γ′-tetrairon nitride by PET-OMat (a learned potential that was trained on PBE), at its own relaxed structure and not DFT's => unit cell volume 54.10 Å³, number of formula units Z 1, volume per atom 10.82 Å³
NaNpO4 (C2/m) by r2SCAN+U => unit cell volume (12 atoms) 172.8 Å³
monoclinic PbCuSbTe₃ (P2₁/m, monoclinic) by PBEsol => unit cell volume 347.8 Å³, number of atoms in the cell 12
KCeAuTe3 (P21/m) by r2SCAN+rVV10 => unit cell volume (Z = 2) 404.9 Å³
Zn3HgSe4 (P-43m) by PBE => unit cell volume 201.5 Å³, number of atoms in the cell 8
monoclinic MgMo₂O₄ (Cm, monoclinic) by r2SCAN+U => unit cell volume 978.6 Å³, number of atoms in the cell 84, volume per atom 11.65 Å³
Ba2CaRuO6 (Fm-3m) by LDA (remark: not the ground state; doubtful) => unit cell volume (Z = 4) 552.4 Å³
VRhGa2 (P4/mmm) by r2SCAN => unit cell volume (4 atoms) 56.48 Å³